[r2SCAN+SOC] HfCo₄Al in F4̄3m, No. 216: hafnium orbital moment m_orb for S ∥ a = -0.021 Bohr magnetons, cobalt orbital moment m_orb for S ∥ a = 0.078 Bohr magnetons
[r2SCAN+SOC] FeNbTe₂ in Pmna, No. 53: Fe orbital moment for magnetization along the b axis = 0.065 Bohr magnetons, iron orbital moment m_orb for S ∥ a = 0.079 Bohr magnetons
[r2SCAN+SOC] Rb₃K₃CrI₈ in C2/m, No. 12: orbital moment per Cr atom for M ∥ [0.98 0 1] = 0.028 Bohr magnetons
[r2SCAN+SOC] Sc₃Co₂Ni in P4/mmm, No. 123: orbital contribution to the Co magnetic moment with spins oriented along the c axis = 0.038 Bohr magnetons, orbital contribution to the Ni magnetic moment with spins oriented along the c axis = 0.009 Bohr magnetons, cobalt orbital moment m_orb for S ∥ a = 0.039 Bohr magnetons, nickel orbital moment m_orb for S ∥ a = 0.016 Bohr magnetons
[r2SCAN+SOC] Fe₃Rh in Fm3̄m, No. 225: rhodium orbital moment m_orb for S ∥ a = 0.052 Bohr magnetons
[r2SCAN+SOC] ordered Hf₀.₅Ti₀.₅Fe₂ in F4̄3m, No. 216: hafnium orbital moment m_orb for S ∥ a = -0.024 Bohr magnetons, titanium orbital moment m_orb for S ∥ a = -0.028 Bohr magnetons, iron orbital moment m_orb for S ∥ a = 0.039 Bohr magnetons
[r2SCAN+SOC] NiCrTe3 in R-3: nickel orbital moment m_orb for S ∥ a = 0.039 Bohr magnetons
[r2SCAN+SOC] CrFe₂SnC in C2/m, No. 12: Fe orbital moment for magnetization along the b axis = 0.050 Bohr magnetons
[r2SCAN+SOC] Li3MnRhO6 in C2: Mn orbital moment for magnetization along the b axis = -0.022 Bohr magnetons, Rh orbital moment for magnetization along the b axis = 0.127 Bohr magnetons, orbital moment per Rh atom for M ∥ [1 0 0.82] = 0.074 Bohr magnetons
[r2SCAN+SOC] FeRh4Ir in Pmmm: orbital contribution to the Fe magnetic moment with spins oriented along the c axis = 0.070 Bohr magnetons
[r2SCAN+SOC] NbMnNiIr in Pmmm: orbital contribution to the Ir magnetic moment with spins oriented along the c axis = 0.028 Bohr magnetons
[r2SCAN+SOC] MoMnB3 in Cmcm: orbital contribution to the Mo magnetic moment with spins oriented along the c axis = -0.003 Bohr magnetons, molybdenum orbital moment m_orb for S ∥ a = -0.002 Bohr magnetons
[r2SCAN+SOC] TiVMnCo in P4mm, No. 99: orbital contribution to the Ti magnetic moment with spins oriented along the c axis = 0.002 Bohr magnetons, orbital contribution to the V magnetic moment with spins oriented along the c axis = -0.004 Bohr magnetons, orbital contribution to the Mn magnetic moment with spins oriented along the c axis = 0.003 Bohr magnetons, orbital contribution to the Co magnetic moment with spins oriented along the c axis = 0.036 Bohr magnetons, titanium orbital moment m_orb for S ∥ a = 0.003 Bohr magnetons, vanadium orbital moment m_orb for S ∥ a = -0.003 Bohr magnetons
[r2SCAN+SOC] Zr₂CoRu in P4/mmm, No. 123: orbital contribution to the Co magnetic moment with spins oriented along the c axis = 0.052 Bohr magnetons, orbital contribution to the Ru magnetic moment with spins oriented along the c axis = -0.001 Bohr magnetons, cobalt orbital moment m_orb for S ∥ a = 0.050 Bohr magnetons, ruthenium orbital moment m_orb for S ∥ a = 0.004 Bohr magnetons
[r2SCAN+SOC] VCrMn₂ in P4/mmm, No. 123: orbital contribution to the V magnetic moment with spins oriented along the c axis = -0.021 Bohr magnetons, vanadium orbital moment m_orb for S ∥ a = -0.022 Bohr magnetons
[r2SCAN+SOC] Co₂NiCuN in P4/mmm, No. 123: copper orbital moment m_orb for S ∥ a = 0.004 Bohr magnetons, nitrogen orbital moment m_orb for S ∥ a = 0.002 Bohr magnetons
[r2SCAN+SOC] Fe₃Ge in Pm3̄m, No. 221: iron orbital moment m_orb for S ∥ a = 0.050 Bohr magnetons
[r2SCAN+SOC] Mg₂MnTaO₆ in P1, No. 1: orbital moment per Mn atom for M ∥ [−0.70 1 −0.50] = -0.029 Bohr magnetons, orbital moment per Ta atom for M ∥ [−0.70 1 −0.50] = -0.006 Bohr magnetons
[r2SCAN+SOC] Zr₂Fe₅AlB₂ in Pbam, No. 55: orbital contribution to the Zr magnetic moment with spins oriented along the c axis = -0.001 Bohr magnetons, Zr orbital moment for magnetization along the b axis = -0.003 Bohr magnetons
[r2SCAN+SOC] CoPd₃ in R3̄m, No. 166: orbital contribution to the Co magnetic moment with spins oriented along the c axis = 0.108 Bohr magnetons
[r2SCAN+SOC] NbCo2Zn in Fm-3m: orbital contribution to the Co magnetic moment with spins oriented along the c axis = 0.049 Bohr magnetons, cobalt orbital moment m_orb for S ∥ a = 0.049 Bohr magnetons
[r2SCAN+SOC] ZrCoRhGa in F4̄3m, No. 216: orbital contribution to the Co magnetic moment with spins oriented along the c axis = 0.045 Bohr magnetons, cobalt orbital moment m_orb for S ∥ a = 0.045 Bohr magnetons, rhodium orbital moment m_orb for S ∥ a = 0.005 Bohr magnetons
[r2SCAN+SOC] K₂CrO₃ in C2/c, No. 15: Cr orbital moment for magnetization along the b axis = -0.030 Bohr magnetons
[r2SCAN+SOC] Heusler Zr₂TiAl: titanium orbital moment m_orb for S ∥ a = -0.028 Bohr magnetons